crystal	symmetry	method	result
La₂Sc₃In₂N₇	R3m	MACE-MPA-0 (machine-learned potential)	unit-cell volume (hexagonal axes) 575.3 Å³; number of formula units Z 3
MgPtO₃	R3c	r2SCAN	unit-cell volume (hexagonal axes) 315.0 Å³; number of atoms in the cell 30; volume per atom 10.50 Å³
Mn3Pd12Te	P4/mmm	r2SCAN	unit-cell volume (Z = 1) 244.8 Å³; volume per atom 15.30 Å³
Cu₆Al₁₉Se₃₂	Cm	r2SCAN	unit-cell volume 2687 Å³; number of formula units Z 2; volume per atom 23.57 Å³
rhombohedral tungsten(IV) sulfide	-	PET-OMAD-S+D3(BJ) (machine-learned potential)	unit-cell volume (hexagonal axes, 9 atoms) 148.1 Å³
K2PbO3	Cmc21	r²SCAN+rVV10+SOC	unit-cell volume 434.5 Å³; number of atoms in the cell 24
PdSiSe₃	C2/m	r²SCAN+rVV10	unit-cell volume (20 atoms) 477.6 Å³
HfNbSnS6	P-31m	rev-vdW-DF2	unit-cell volume 384.6 Å³; number of formula units Z 2
PbMgMnCl₆	P3̄1c	r²SCAN+U+rVV10	unit-cell volume 451.3 Å³; number of atoms in the cell 18; volume per atom 25.07 Å³
K₂MnP	P4/nmm	r2SCAN	unit-cell volume 306.9 Å³; number of atoms in the cell 8
Sr₄SbAt₅	C2/m	r²SCAN+rVV10	unit-cell volume (20 atoms) 908.8 Å³
MgPd(CN)2	R-3m	r2SCAN	unit-cell volume (hexagonal axes) 221.9 Å³; number of atoms in the cell 18
LuOI	P4/nmm	rev-vdW-DF2	unit-cell volume (Z = 2) 136.3 Å³
Sr2PdAu2	C2/m	r2SCAN	unit-cell volume 532.4 Å³; number of atoms in the cell 20
Fe2PtPd	P4/mmm	HSE06	unit-cell volume (4 atoms) 56.57 Å³; volume per atom 14.14 Å³
Hf₃GeO₈	P4̄3m	PET-OMAD-S (machine-learned potential)	unit-cell volume (12 atoms) 125.9 Å³